Simulation summary

According to hybrid DFT (HSE06), SrGeH6 [R-3m] has an energy of formation of -0.04 eV per atom.
According to hybrid DFT (HSE06), IrFeSi2 [P4/mmm] (remark: doubtful: the cells may be in different spin or electronic states, so their differences needn't come from the stated change) has a lowest optical phonon at the zone centre (negative if imaginary) of 110.0 cm⁻¹.
According to DFT (r2SCAN), TiNbMo [P3m1] (remark: metallic, and in good metals electrons carry most of the heat) has an electronic thermal conductivity by Wiedemann Franz at 300 K of 25 W/(m K), a bulk over shear modulus of 3.80, a longitudinal sound speed of 5.54 km/s, a transverse sound speed of 2.45 km/s, a mean sound speed of 2.76 km/s, a Debye temperature of 322 K and a minimum lattice thermal conductivity of 0.89 W/(m K).
At the r2SCAN+rVV10 level, NH4MgBr3 [P6_3] shows a mean Bader basin volume (N) of 17.2 Å³, a mean Bader basin volume (H) of 3.2 Å³, a mean Bader basin volume (Mg) of 5.8 Å³ and a mean Bader basin volume (Br) of 39.4 Å³.
According to DFT (r2SCAN), W2Ni3P [R-3m] (remark: the magnetic order is undecided) has a net moment of 0.24 μB per atom.
At the r2SCAN+SOC level, RhTeCl [C2/m] (remark: The undoped crystal's own electrons and holes change the coefficient by 10 μV/K or more up to 10¹⁸ per cm³ at 600 K and up to 10¹⁹ at 900 K, and the second set's often at heavier doping and lower temperature too. Those values, of which some even have their sign reversed, hang on the gap, and on giving electrons and holes the same relaxation time. r2SCAN usually makes a gap too narrow. HSE06 gives these bands a gap of 1.63 eV) shows a undoped conductivity over relaxation time (600 K) of 0.0029 ×10¹⁸ per Ω m s and a undoped conductivity over relaxation time (900 K) of 0.094 ×10¹⁸ per Ω m s.
At the r2SCAN+rVV10 level, Fm-3m MnS(100) on Pnma Rb2ZnCl4(001) shows a work of separation of 0.31 J/m², a shortest distance across of 2.81 Å and an interface dipole of 1.08 eV.
At the DFT-PBEsol level, L12 TiIr3 [Pm-3m] (+2% biaxial strain in the (111) plane) shows a density of states within about 0.2 eV of the Fermi level of 0.709 states/eV per atom, a mean Fermi velocity of 4.691 10⁵ m/s, an energy relative to the unstrained cell of 24.54 meV/atom and a mean in-plane stress, positive in tension of 13.21 GPa.
At the DFT (r2SCAN) level, GaAu6Mg5 [Immm] shows a states at the Fermi level per eV per atom of its element (Au 5d) of 0.051, a states at the Fermi level per eV per atom of its element (Ga 4s) of 0.090 and a states at the Fermi level per eV per atom of its element (Ga 4p) of 0.41.
At the DFT (r2SCAN) level, ZnPt3Ca2Si4 [P-4m2] shows a shear modulus of 43.9 GPa, a Young's modulus of 118 GPa, a Poisson ratio of 0.34, a density of 8.04 g/cm³, a hydrostatic bulk modulus of 125 GPa and a universal anisotropy index of 0.45.
According to DFT (r2SCAN), In2Mn3Cl8 [C2/m] has a bulk modulus of 16 GPa.
At the r2SCAN+U level, GaCoCuO4 [Imma] shows an elastic constant (C44) of 99.9 GPa, an elastic constant (C55) of 98.1 GPa and an elastic constant (C66) of 46.6 GPa.
At the DFT (r2SCAN) level, In2YSr [P4/mmm] shows a states at the Fermi level of 0.57 per eV per atom.
According to r2SCAN with HSE06 band edges, interstitial H in WLu2O6 [P2/c] has a transition level above valence band (+1/0) of 3.65 eV and a transition level below conduction band (+1/0) of 1.07 eV.
According to SevenNet-l3i5 (machine-learned potential), PdS2 [Pnnm] (+3.6% (100) biaxial strain, out-of-plane dimension fixed) has an energy relative to the unstrained cell of 30.18 meV/atom and a mean in-plane stress, positive in tension of 6.646 GPa.
According to hybrid DFT (HSE06), orthorhombic InLiS2 has an electronic permittivity of 4.46, a refractive index of 2.11, a birefringence of 0.040, a reflectance below the gap of 0.128 and an electronic polarisability of 11.7 Å³ per formula unit. Measurements on InLiS2 (Pna21) find a refractive index of 2.4208 (single crystal, at 425 nm, greatest principal value, as-grown).
According to r2SCAN+U, VCrF8 [P-1] has a largest atomic moment of 2.38 μB, a magnetisation of 0.00 T and a lead of parallel spins over the best other order of -6 meV per magnetic atom.
According to DFT-PBEsol, Nb2CoCu [I4/mmm] (+3% uniaxial strain along [110]) has a density of states within about 0.2 eV of the Fermi level of 0.973 states/eV per atom, an energy relative to the unstrained cell of 8.794 meV/atom and a uniaxial stress, positive in tension of 6.144 GPa.
According to SCAN, AuYO2 [P6_3/mmc] (+3% strain applied along the [11-20] axis) has a volume of 16.6 Å³ per atom.
At the r2SCAN+rVV10 shifted to the HSE06 gap level, BiCu3O2(SeO3)2Br [Pmmn] shows a refractive index at long wavelengths of 2.05, an electronic permittivity of 4.21, a refractive index at 589 nm of 2.12, a birefringence at long wavelengths of 0.079, a birefringence at 589 nm of 0.103 and a Abbe number of 17.
At the HSE06+SOC level, positive charge carriers (holes) in V3GaO9 [C2/c] (remark: The holes are so heavy that they may hop rather than move in bands, which the calculation assumes) shows a Seebeck coefficient at 900 K (doping 1e+18 per cm³) of 824 μV/K, a Seebeck coefficient at 900 K (doping 1e+19 per cm³) of 626 μV/K, a Seebeck coefficient at 900 K (doping 1e+20 per cm³) of 427 μV/K and a Seebeck coefficient at 900 K (doping 1e+21 per cm³) of 228 μV/K.
At the r2SCAN+rVV10 shifted to the HSE06 gap level, CH3O3 [P21/c] shows a refractive index at long wavelengths of 1.56, an electronic permittivity of 2.43, a refractive index at 589 nm of 1.57, a birefringence at long wavelengths of 0.138, a birefringence at 589 nm of 0.145 and a Abbe number of 57.
At the r2SCAN+U+SOC level, NiLi2O3 [C2/m] shows a undoped Seebeck coefficient (best conducting, 900 K) of -405 μV/K, a undoped Seebeck coefficient (second, 900 K) of -367 μV/K and a undoped Seebeck coefficient (third, 900 K) of -299 μV/K.
According to BEEF-vdW, ZnNiCoO4 [Imma] (2.5 GPa) has a density of states within about 0.4 eV of the Fermi level of 0.315 states/eV per atom, a spin polarisation near the Fermi level of 78.35 % and a largest spin moment on one atom of 0.822 μB.